Simulation summary

Crystal, Symmetry, Case, Functional, Remark, Result, lab value
InAsS3, Cmc21, "Mg on In's site, in the growth that favours it most", r2SCAN+rVV10 with HSE06 band edges, -, charge-state +1 formation energy (E_F at the VB maximum) 1.33 eV; charge-state 0 formation energy (E_F at the VB maximum) 0.81 eV; charge-state -1 formation energy (E_F at the VB maximum) 0.82 eV, -
triclinic C₂₂H₂₀B₂F₈N₄, "P-1, #2", -, r2SCAN+rVV10 shifted to the HSE06 gap, -, static refractive index n(0) 1.76; clamped-ion dielectric permittivity ε(∞) 3.10; n at 589 nm 1.83; optical birefringence (λ → ∞) 0.506; Δn at 589 nm 0.628; constringence 13, -
half-Heusler GePtTi, -, V_Pt center, hybrid DFT (HSE06), further charges may be stable, ε(0/−2) − E_v 0.92 eV; E_c − ε(0/−2) 0.71 eV, -
orthorhombic Cl₃IPdRb₂, "Amm2, #38", -, r2SCAN+rVV10 shifted to the HSE06 gap, -, refractive index for 589 nm light polarised parallel to the a-axis 1.68; refractive index at 589 nm for light polarized along b 1.94; index of refraction for c-polarized light (589 nm) 2.05, -
P63/mmc Lu(0001) on R-3m Y2C(0001), -, -, r2SCAN+rVV10, -, ideal work of separation 2.17 J/m2; smallest cross-interface atomic separation 3.36 Å; work function of Lu minus that of Y₂C -0.341 eV, -
orthorhombic GeHf₂Si, "Amm2, #38", -, DFT-PBEsol, -, min. optical phonon freq. at Γ (imag. as negative) 103.1 cm⁻¹; electron-phonon coupling constant λ 0.177; electron MFP at 300 K 17.04 nm, -
orthorhombic As₃Co₂La, "Cmcm, #63", -, r2SCAN+rVV10, -, ρ_calc 7.60 g cm⁻³; energy relative to competing phases 159 meV/atom; energy of cohesion 4.50 eV/atom; DOS at the Fermi level 0.42 per eV per atom, -
monoclinic Co₄NiPt₃, "Cm, #8", -, PBEsol+DMFT, -, calculated E_gap 0.00 eV, -
tetragonal vanadium(IV) oxide, "I4/m, #87", -, hybrid DFT (HSE06), -, highest V on-site moment magnitude within atom-centered spheres 0.79 μB, -
FeCr2O4, Fd-3m, -, rev-vdW-DF2, -, second-order elastic constant C33 248 GPa; second-order elastic constant C44 70.7 GPa; second-order elastic constant C66 70.7 GPa, "C44 116.7 GPa (chromite, single crystal, 298 K)"
Cu4WO5, I-4, "temperature: 600, bands: hse06, carriers: holes, doping: 19", strained cells' stresses (r2SCAN+U), -, longitudinal elastic constant supplied to AMSET 37 GPa, -
monoclinic ReS₂Te₂W, "Cm, #8", at 6 GPa, DFT (LDA), -, volume per atom 19.1 Å³ per atom, -
monoclinic antimony(III) selenide, "C2/m, #12", "V_Sb center, Wyckoff site 4i, x = 0.11, y = 0, z = 0.45", r2SCAN+rVV10 with HSE06 band edges, -, ε(+1/−3) − E_v 0.20 eV; E_c − ε(+1/−3) 0.63 eV, -
hexagonal SSeSn, "P6₃mc, #186", -, r2SCAN+rVV10, -, second-order elastic constant C11 123 GPa; second-order elastic constant C12 33.6 GPa; second-order elastic constant C13 12.2 GPa; second-order elastic constant C33 28.2 GPa; second-order elastic constant C44 10.3 GPa, -
tetragonal Cd₅Pd₅Sb, "I4mm, #107", -, r2SCAN+rVV10, -, formation energy per atom -0.39 eV/atom, -
PuS2Cl2, C2/m, -, r2SCAN+rVV10, -, net magnetization 0.00 μB/atom, -
triclinic Li₇S₁₂V₅, "P-1, #2", -, DFT (r2SCAN), -, K_0 61 GPa, -
trigonal Co₂H, "P-3m1, #164", -, DFT (r2SCAN), -, shear modulus 126 GPa; E 319 GPa, -
cubic AuHfPdSc, "F-43m, #216", 197Au Mössbauer spectrum, DFT (r2SCAN), -, nuclear quadrupole splitting of Au 0.00 mm/s, -
monoclinic lead pyrotantalate, "C2/m, #12", -, DFT (r2SCAN), -, m_e* 1.05 m_0, -
orthorhombic LaSc₂Y₅, "Pbam, #55", -, DFT (r2SCAN), -, volume per atom 31.9 Å³ per atom, -
hexagonal CaNiSi₂, "P6₃/mmc, #194", -, DFT (r2SCAN), -, unscreened plasma energy of the conduction electrons 4.91 eV; minimum unscreened ħω_p over polarizations 4.83 eV; lowest plasmon excitation energy 15.71 eV; opaque-surface solar absorptance α_sol 49 %; visible light transmittance of a 10 nm film 37 %; bandwidth of hyperbolic dispersion 0.00 eV, -
orthorhombic NS₃Tb₃, "Pnma, #62", 600 K, DFT (r2SCAN), -, Λ_median of heat-carrying phonons 9.3 nm; median speed of heat-carrying phonons 1.9 km s⁻¹; median lifetime of the phonons responsible for heat conduction 5.1 ps, -
tetragonal Ir₂PdSi₂, "P4/mbm, #127", -, DFT-PBEsol, -, volume per atom 13.6 Å³ per atom, -
Cr6Al2GaB6, C2/m, +1% biaxial strain in the (100) plane, DFT (r2SCAN), -, volume per atom 9.5 Å³ per atom, -
monoclinic NiSi₃Zr₃, "C2/m, #12", -, DFT (r2SCAN), -, occupation n_4d per Zr atom 3.2; E_F-referenced center of mass of the occupied Zr 4d partial DOS -2.27 eV; occupation n_3d per Ni atom 8.9; E_F-referenced center of mass of the occupied Ni 3d partial DOS -2.45 eV; occupation n_3p per Si atom 3.0; E_F-referenced center of mass of the occupied Si 3p partial DOS -3.55 eV, -
Nb2V3Fe, R-3m, +1.6% biaxial strain in the (0001) plane, SevenNet-0 (machine-learned potential), -, volume per atom 14.7 Å³ per atom, -
Y7Pt2Se2, Imm2, -, DFT (r2SCAN), -, occupation n_4d per Y atom 2.0; E_F-referenced center of mass of the occupied Y 4d partial DOS -2.08 eV; occupation n_5d per Pt atom 8.9; E_F-referenced center of mass of the occupied Pt 5d partial DOS -3.74 eV; occupation n_4p per Se atom 4.7; E_F-referenced center of mass of the occupied Se 4p partial DOS -4.66 eV, -
rhombohedral BiSeTeTl, "R3m, #160", -, r2SCAN+rVV10, -, calculated E_g^dir 0.52 eV; calculated band-gap energy (incl. SOC) 0.15 eV, -
orthorhombic AlCuGaNb, "Pmmm, #47", -, DFT (r2SCAN), -, second-order elastic constant C11 265 GPa; second-order elastic constant C12 104 GPa; second-order elastic constant C13 89.6 GPa; second-order elastic constant C22 261 GPa; second-order elastic constant C23 95.1 GPa; second-order elastic constant C33 257 GPa, -
orthorhombic calcium gallium sulfide, "Cccm, #66", "V_Ca⁰ center, in the calcium-rich limit", DFT (r2SCAN), -, change in total magnetic moment 0.0 μB, -
alpha-PbO, P4/nmm, -, DFT (LDA), -, min. optical phonon freq. at Γ (imag. as negative) 86.31 cm⁻¹, -